Calculated properties

r²SCAN run on Ba₃Gd₂IrO₉ in P-3m1, no. 164 finished: effective mass of holes in the a–b plane = 1.6 mₑ, hole effective mass along c = 1.9 mₑ
r²SCAN run on CsNaPbF₆ in P312, no. 149 finished: effective mass of holes in the a–b plane = 11 mₑ, hole effective mass along c = 4.8 mₑ